First-principles data

Q: What does MS0 give for In2PSb (space group R3m)?
A: The unit cell volume (hexagonal axes) is 725.4 Å³ and the number of atoms in the cell is 24.

Task: estimate the SCAN result for wurtz-kesterite Li2ZnSnSe4.
Answer: unit-cell volume 394.7 Å³, number of atoms in the cell 16 and volume per atom 24.67 Å³

Q: What does r2SCAN+rVV10 give for MoCl4 (space group No. 12)?
A: The volume of the conventional unit cell (Z = 4) is 454.0 Å³.

Task: estimate the SevenNet-l3i5 (machine-learned potential) result for PbNbO3 (space group No. 221).
Answer: unit-cell volume (Z = 1) 69.75 Å³ and volume per atom 13.95 Å³